Computed values

compound & symmetry & system & method & remark & result & measured \\
\hline
LiNbO3-type ZnGeO3 & R3c & - & GW (G0W0@r2SCAN) & - & calculated E$_g$ 4.19 eV & - \\
Li$_6$Ru$_2$O$_7$ & P$\bar{1}$, No. 2 & - & DFT-r2SCAN & - & local magnetic moment on Ru 1.14 μ_B & - \\
ZnPdRh2O6 & Cmmm & - & DFT-r2SCAN & - & 2p-projected electron count per O site in the occupied bands 4.9; E$_F$-referenced center of mass of the occupied O 2p partial DOS -4.23 eV & - \\
Pr$_2$(C$_2$O$_4$)(HPO$_3$)$_2$·4H$_2$O & P$\bar{1}$, No. 2 & - & DFT-r2SCAN & - & 24 component of the elastic stiffness tensor in Voigt notation 6.7 GPa; 25 component of the elastic stiffness tensor in Voigt notation 4.2 GPa; 26 component of the elastic stiffness tensor in Voigt notation -12.4 GPa; 34 component of the elastic stiffness tensor in Voigt notation 4.7 GPa; 35 component of the elastic stiffness tensor in Voigt notation 11.7 GPa; 36 component of the elastic stiffness tensor in Voigt notation -3.4 GPa & - \\
RaPm$_2$PdO$_5$ & P4/mbm, No. 127 & - & DFT-r2SCAN & - & hole eff. mass (ab plane) 4.6 m₀; effective hole mass along the crystallographic c axis 3.3 m₀ & - \\
Pd$_3$Ag$_2$ & P4/mmm, No. 123 & (001) plane strained biaxially by +1% & EAM (force field) & - & V/N 15.6 A^3/atom & - \\
La$_2$MgAu$_3$Ga$_4$ & P$\bar{4}$m2, No. 115 & - & DFT-r2SCAN & - & nearest-neighbour bond length d(Au–Ga) 2.53 angstrom; nearest-neighbour bond length d(Mg–Ga) 2.69 angstrom; nearest-neighbour bond length d(La–Ga) 3.34 angstrom & - \\
DyErSe2Br2 & Pmm2 & - & r2SCAN+rVV10 shifted to the HSE06 gap & - & n$_a$(589 nm) 2.33; b-axis refractive index at 589 nm 2.47; index of refraction along c at a wavelength of 589 nm 2.22 & - \\
Na$_2$InSbSe$_4$ & P2/m, No. 10 & - & r2SCAN+rVV10 & - & ΔE$_{hull}$ 21 meV/atom; cohesion energy 3.18 eV atom⁻¹; density ρ 5.06 g/cm^3; E$_{form}$ (SOC) -0.857 eV atom⁻¹ & - \\
Bi$_{12}$TiO$_{20}$ & I23, No. 197 & - & DFT-r2SCAN & - & maximum phonon frequency 719 cm⁻¹; phonon band center 268 cm⁻¹; equivalent Debye temperature for the first phonon frequency moment 514 K; largest phonon DOS gap 45 cm⁻¹; zero-point vibrational energy (ZPVE) 49.8 meV/atom; gravimetric heat capacity at constant volume (298 K) 0.240 J/(g K) & - \\
alpha-lithium gallate & - & - & DFT-r2SCAN & - & compression modulus 141 GPa & - \\
TlAsS$_2$ & P2$_1$/c, No. 14 & - & r2SCAN+rVV10 & - & formation energy -0.33 eV atom⁻¹ & - \\
L12 MgAg$_3$ & - & - & DFT-r2SCAN & - & line resistivity at 8 nm linewidth and 300 K (square cross-section, r2SCAN with any spin-orbit coupling correction) 12.6 μΩ-cm; r2SCAN Drude scattering time τ of electrons at 300 K, including any SOC correction 20.2 fs; phonon-limited resistivity at 77 K from the Ziman formula (r2SCAN, including any spin-orbit correction) 0.58 μΩ-cm; plasma energy ħω_p calculated with r2SCAN, including any SOC shift 8.97 eV; d ln ρ$_e$-ph/dT at T = 300 K (r2SCAN, SOC-corrected where applicable) 0.351 % per K; electrical resistivity anisotropy ratio (max/min) 1.00 & - \\
3C-Ag(111)/orthorhombic ScAlN$_2$(110) [wurtzite (10-10)] interface, lattice match 4 & - & - & r2SCAN+rVV10 & - & minimum distance across the interface d$_{min}$ 2.27 angstrom; interface dipole potential step ΔV 1.34 eV & - \\
Ruddlesden-Popper Ca$_4$Mn$_3$O$_{10}$ & - & - & r2SCAN+U & - & formation energy -2.64 eV atom⁻¹ & - \\
wolframite-type magnesium tungstate & - & Al$_\text{Mg}$ & r2SCAN with HSE06 band edges & further charges may be stable & N$_{unpaired}$ (q = +1) 0.00; N$_{unpaired}$ (q = 0) 1 & - \\
Hg$_2$BeTe$_3$ & Cmc2$_1$, No. 36 & - & r2SCAN+rVV10 with HSE06 band edges & - & p-type doping limit above the VBM -0.56 eV; n-type doping limit below the CBM 0.34 eV & - \\
Zr$_2$AgZn & P4/mmm, No. 123 & - & DFT-PBEsol & - & DOS within ~0.2 eV of E$_F$ 0.961 states/eV per atom; average Fermi velocity 3.529 10⁵ m/s; G$_H$ 29.72 GPa; VRH Young's modulus 82.00 GPa; c$_{11}$ 120.1 GPa; c$_{12}$ 102.5 GPa & - \\
lead dioxide & P2$_1$/m, No. 11 & - & r2SCAN+rVV10 & - & formation energy -0.88 eV atom⁻¹ & PbO2 (tetragonal, P42/mnm): formation enthalpy = -277 kJ/mol \\
BaZn$_3$Ga$_2$ & C2/m, No. 12 & - & DFT-r2SCAN & - & V/N 20.4 A^3/atom & - \\
NaUCl$_4$ & C2/m, No. 12 & - & r2SCAN+rVV10 & - & electron band mass 1.50 m₀ & - \\
CsIrHF6 & P1 & - & DFT-r2SCAN & - & V/N 16.6 A^3/atom & - \\
BaSr$_2$Ti$_2$O$_7$ & I4/mmm, No. 139 & - & DFT-r2SCAN & - & calculated E$_g$ 2.26 eV & - \\
AgAuF$_7$ & Pnma, No. 62 & - & r2SCAN shifted to the HSE06 gap & - & static refractive index n(0) 1.96; high-frequency dielectric constant 3.83; refractive index n (λ = 589 nm) 2.18; long-wavelength Δn 0.414; birefringence at a wavelength of 589 nm 0.768; reciprocal dispersive power 2.8 & - \\